Calculated properties

tetragonal Bi₂Fe₂CuAu (space group P-4m2) by DFT (PBE) (remark: another spin order may be lower) → total magnetic moment 4.98 μB per formula unit
monoclinic CuFe₃Sb₄Te₄ (space group Pm) by HISS (remark: not the ground state) → total magnetic moment 9.0 μB per formula unit